With r²SCAN + spin-orbit coupling, we obtain for p-type transport in As₂TeSe₂ [C2/m] (remark: The undoped crystal's own electrons and holes change the coefficient by 10 μV/K or more up to 10¹⁸ per cm³ at 600 K and up to 10¹⁹ at 900 K, and the second set's often at heavier doping and lower temperature too. Those values, of which some even have their sign reversed, hang on the gap, and on giving electrons and holes the same relaxation time. r2SCAN usually makes a gap too narrow. HSE06 gives these bands a gap of 0.91 eV) a Seebeck coefficient at 300 K (doping 1e+18 per cm³) of 491 μV/K, a Seebeck coefficient at 300 K (doping 1e+19 per cm³) of 303 μV/K, a Seebeck coefficient at 300 K (doping 1e+20 per cm³) of 160 μV/K and a Seebeck coefficient at 300 K (doping 1e+21 per cm³) of 65 μV/K.
With r²SCAN+U+rVV10, we obtain for EuMoO₄ [I4₁/a] an energy of formation of -2.68 eV per atom.
Calculations on BaAg2SiO4 [I-42m] with DFT (r2SCAN) yield a field gradient Vzz (Si) of 0.131 ×10²¹ V/m², a field gradient's asymmetry (Si) of 0.00, a field gradient Vzz (O) of -4.69 ×10²¹ V/m², a field gradient's asymmetry (O) of 0.40, a quadrupole coupling size (O) of 2.90 MHz and a highest NQR line (O) of 0.846 MHz.
Calculations on La3AsO3 [C2/m] with r²SCAN shifted to the HSE06 gap yield a refractive index at 589 nm (at 9° from a) of 2.75, a refractive index at 589 nm (nearly perpendicular to the ab plane) of 2.92 and a refractive index at 589 nm (along b) of 3.45.
With DFT (r2SCAN), we obtain for SrLaIn₄ [Imm2] a nearest neighbours (In–In) of 2.93 Å, a nearest neighbours (La–In) of 3.47 Å and a nearest neighbours (Sr–In) of 3.50 Å.
Calculations on NaCrSe₂(112̄0) surface [R3m] (5.6 Å film) with DFT (r2SCAN) yield a work function of 4.44 eV.
With r²SCAN+rVV10, we obtain for Rb₂LiNp₂S₆ [C2/m] a volume of 28.4 Å³ per atom.
With DFT (r2SCAN), we obtain for SrSn(AsO₄)₂ [C2/m] a mean electron mass of 0.47 electron masses.
Calculations on Na2MoCl6 [R-3] with r²SCAN+U+rVV10 yield a net moment of 0.22 μB per atom.
With DFT (PBEsol), we obtain for La₂AgIn₃ [P3m1] (at 6 GPa) a lowest optical phonon at the zone centre (negative if imaginary) of 83.23 cm⁻¹.
Calculations on an oxygen–zinc divacancy (V(O)–V(Zn)) in ZnO with PBE0 yield a binding energy (positive if they attract) (v_O(+2) + v_Zn(0) → v_O–v_Zn(+2)) of 1.35 eV, a binding energy (positive if they attract) (v_O(+2) + v_Zn(-1) → v_O–v_Zn(+1)) of 2.06 eV and a binding energy (positive if they attract) (v_O(+2) + v_Zn(-2) → v_O–v_Zn(0)) of 2.72 eV.
With DFT (PBEsol), we obtain for Cs₆TeSO₈F₂ [F4̄3m] (+3% biaxial strain in the (111) plane) an energy relative to the unstrained cell of 4.384 meV/atom and a mean in-plane stress, positive in tension of 1.125 GPa.